neodymium borate (space group P-1) by r2SCAN → total (electronic + ionic) dielectric constant 11.9; vs lab value: NdBO3 (Pnma): static permittivity 11 (ceramic, at microwave frequency)
Sc2Al (space group P63/mmc) by revPBE+D3 → ΔEf -0.36 eV atom⁻¹
InMo3Te3 (space group P6_3/m) by r2SCAN+rVV10 → theoretical E_gap 0.00 eV; vs lab value: band gap 0 eV (a metal, no gap)
C7H6O4S (space group P2_1/c) by r2SCAN+rVV10 → CBM effective mass 5.30 m0